When Be₂GeSiN₄ (No. 7) is calculated with DFT (r2SCAN), the cell volume V (16 atoms) is 140.0 Å³ and the volume per atom is 8.750 Å³.
When Pb₂Zn₅S₆Se (No. 160) is calculated with DFT-PBE, the unit cell volume (hexagonal axes, 42 atoms) is 1015 Å³.
When BaCa4Te2Se3 (Cm) is calculated with hybrid DFT (HSE06), the volume of the conventional unit cell (20 atoms) is 616.2 Å³.
When C₈H₈N₄O₂ (No. 14) is calculated with rVV10, the unit cell volume is 385.7 Å³, the number of formula units Z is 2 and the volume per atom is 8.767 Å³.
When Ge₃SiO₈ (No. 148) is calculated with DFT-PBE, the cell volume (hexagonal axes) is 315.6 Å³ and the number of formula units Z is 3.
When V₂ReBr₈ (No. 12) is calculated with r2SCAN+U, the unit cell volume (22 atoms) is 615.8 Å³.
We ran r2SCAN+rVV10 on Sc11Te16 (C2/m) and found that its cell volume V is 1592 Å³ and its number of atoms in the cell is 54.
When PbGe₉ (No. 44) is calculated with DFT-PBE, the cell volume is 515.7 Å³ and the number of formula units Z is 2.
We ran BEEF-vdW on Gd(NO₃)(OH)₂ (No. 4) and found that its unit cell volume (Z = 2) is 197.6 Å³.
When Sc₇Sn₂Te₂ (No. 44) is calculated with PET-OMat-S (machine-learned potential), the unit cell volume (Z = 2) is 535.5 Å³.
We ran DFT-PBE on CsLaAl₂Ge₂ (No. 25) and found that its unit cell volume is 167.5 Å³, its number of atoms in the cell is 6 and its volume per atom is 27.92 Å³.
When TaRh (No. 129) is calculated with PET-OMat-S (machine-learned potential), the conventional cell volume is 65.34 Å³ and the number of formula units Z is 2.